We ran DFT-r2SCAN on Ca5N [P-3m1] and found that its net magnetic moment is 0.00 μB per formula unit.